Q: What does TM give for Y$_2$SiSe (P4/mmm)?
A: The cell volume (Z = 1) is 95.46 Å³.